DFT results

| Formula | Space group | Functional | C_abs/V of a small sphere in water (400–700 nm) [μm²/μm³] | C_abs/V of a small sphere in water (700–1350 nm) [μm²/μm³] |
|---|---|---|---|---|
| tetragonal Zr₂MnAu | P4/mmm | r²SCAN | 19 | 5.4 |
| triclinic Hf₂Ti₄TaNb₂ | P1̄ | r²SCAN | 11 | 3.7 |
| CaMgRh | Imma | r²SCAN | 24 | 7.0 |
| tetragonal ScNi₂Cu₄ | I4/mmm | r²SCAN | 17 | 4.9 |
| cubic Hf₄Rh₇Ge₆ | Im3̄m | r²SCAN | 9.9 | 2.7 |
| tetragonal Ti₂Rh₂Cu₂InAl | P4̄m2 | r²SCAN | 13 | 4.1 |
| CaCu9Cd2 | P4/mbm | r²SCAN | 22 | 2.1 |
| orthorhombic Ta₅Al | Cmmm | r²SCAN | 14 | 4.7 |
| orthorhombic TaNb₂Rh₅ | Pbam | r²SCAN | 8.5 | 3.4 |
| YPd5Au2 | I4/mmm | r²SCAN | 16 | 4.5 |
| hexagonal Pd₆Ag₂Ge | P6̄2m | r²SCAN | 19 | 4.9 |
| orthorhombic Tb₃Ag₃Ga₈ | Immm | r²SCAN | 10 | 3.6 |
| orthorhombic LaAuGa₂ | Cmcm | r²SCAN | 18 | 6.7 |
| Ca2Au3ZnGe4 | P-4m2 | r²SCAN | 17 | 7.6 |
| hexagonal Yb₂Cu₄As₃ | P6̄2m | r²SCAN | 10 | 5.8 |
| Sc3Zn4Ga4 | Immm | r²SCAN | 13 | 5.4 |
| tetragonal Ti₂W₂Rh | I4/mmm | r²SCAN | 10 | 3.2 |
| cubic Sc₆Os₇Al₁₆ | Fm3̄m | r²SCAN | 21 | 5.2 |
| trigonal Ca₃Pd₄Bi₂As₂ | P3̄m1 | r²SCAN | 19 | 4.8 |
| Zr2Ir5Al | Pbam | r²SCAN | 7.7 | 4.0 |
| orthorhombic Sr₂PtIn | Amm2 | r²SCAN | 28 | 9.9 |
| hexagonal YPtAs | P6₃/mmc | r²SCAN | 15 | 6.0 |
| cubic Mg₃Au₄Sn | Im3̄m | r²SCAN | 8.6 | 1.5 |
| Y3Ge2 | P4/mbm | r²SCAN | 16 | 6.0 |